Computed values

## TiReSeTe3 [P3m1]
LDA results
volume of the unit cell (6 atoms): 139.1 Å³